crystal  symmetry  theory  states at the Fermi level per eV per atom of its element (Cu 3d)  states at the Fermi level per eV per atom of its element (Zn 3d)  states at the Fermi level per eV per atom of its element (F 2p)
Cu3ZnF7  R3m  r2SCAN+U  1.05  0.007  0.066